Computed values

At the r²SCAN+rVV10 level, CdSc₂Se₄ in #227 shows a largest principal value of the r2SCAN BTE lattice thermal conductivity tensor at room temperature of 4.94 W m⁻¹ K⁻¹.